First-principles data

tetragonal Ge2HfNb2Zr (I4mm, No. 107) | HSE06 | volume of the conventional unit cell (12 atoms): 219.8 Å³
orthorhombic AgAuSn8 (C222, No. 21) | PBEsol | volume of the conventional unit cell: 528.3 Å³ | number of atoms in the cell: 20
cubic Cl6Rb2W (Fm-3m, No. 225) | PBE | volume of the conventional unit cell: 1068 Å³ | number of formula units Z: 4
CInZr2 MAX phase | PET-MAD-S 1.6 (machine-learned potential) | volume of the conventional unit cell (Z = 2): 147.9 Å³
rhombohedral CdPbSe2 (R-3m, No. 166) | PBEsol | volume of the conventional unit cell (hexagonal axes): 303.1 Å³ | number of atoms in the cell: 12
orthorhombic Ag2LiO4V (Cmce, No. 64) | r2SCAN | volume of the conventional unit cell (64 atoms): 831.4 Å³ | volume per atom: 12.99 Å³
trigonal MoN2Ta (P-3m1, No. 164) | PBEsol | volume of the conventional unit cell: 40.71 Å³ | number of atoms in the cell: 4 | volume per atom: 10.18 Å³
tetragonal Si4Ti3 (I4/mmm, No. 139) | PBEsol | volume of the conventional unit cell: 201.4 Å³ | number of atoms in the cell: 14
WCo4Pt (F-43m) | PBEsol | volume of the conventional unit cell (24 atoms): 278.0 Å³
orthorhombic SSeZn2 (Pmn21, No. 31) | r2SCAN | volume of the conventional unit cell: 167.7 Å³ | number of formula units Z: 2
monoclinic Ba5O6Y (C2/m, No. 12) | MACE-MPA-0 (machine-learned potential) | volume of the conventional unit cell (24 atoms): 499.9 Å³
rhombohedral O3Te (R-3c, No. 167) | SCAN | volume of the conventional unit cell (hexagonal axes, 24 atoms): 275.5 Å³
orthorhombic Ge5Nd2Rh3 (Ibam, No. 72) | PBE | volume of the conventional unit cell (Z = 4): 748.0 Å³
SrPtNi (Imma) | HSE06 | volume of the conventional unit cell: 219.8 Å³ | number of atoms in the cell: 12
tetragonal CdPPt5 (P4/mmm, No. 123) | HSE06 | volume of the conventional unit cell (7 atoms): 109.2 Å³ | volume per atom: 15.60 Å³
trigonal C6N6NaPtRb (P312, No. 149) | r2SCAN | volume of the conventional unit cell (Z = 1): 295.9 Å³ | volume per atom: 19.73 Å³